| Formula | Space group | System | Functional | Result |
|---|---|---|---|---|
| α′-gallium(III) sulfide | Cc | +2.4% biaxial strain in the (001) plane, other dimensions held | SCAN+rVV10 | energy relative to the unstrained cell 7.455 meV/atom; mean in-plane stress, positive in tension 1.994 GPa |
| LiTe2F9 | P-1 | - | r²SCAN | mean Bader charge (Li) 0.93 e; mean Bader charge (Te) 2.80 e; mean Bader charge (F) -0.72 e |
| MgTa2Pt9 | P4/mmm | - | r²SCAN | shear modulus 114 GPa; Young's modulus 296 GPa; Poisson ratio 0.30; density 19.1 g/cm³; hydrostatic bulk modulus 247 GPa; universal anisotropy index 0.18 |
| CrTl2KBr6 | R-3 | - | r2SCAN+U+rVV10 | energy above hull 33 meV/atom; density 5.07 g/cm³; formation energy with spin-orbit coupling -1.113 eV/atom |